Calculated properties

Zn4STe3 (P3m1); PBEsol+D3(BJ); volume of the conventional unit cell 197.5 Å³; number of formula units Z 1
tantalum molybdenum arsenide (TaMoAs4) (Cm); r²SCAN; volume of the conventional unit cell (12 atoms) 210.6 Å³; volume per atom 17.55 Å³
Sc-Ru-Ni-Zn compound Sc4RuNi2Zn (R-3m); HSE; volume of the conventional unit cell (hexagonal axes, 24 atoms) 399.2 Å³; volume per atom 16.63 Å³
Zr-Rh-Al compound ZrRh4Al3 (R-3m); r²SCAN; volume of the conventional unit cell (hexagonal axes) 346.1 Å³; number of formula units Z 3; volume per atom 14.42 Å³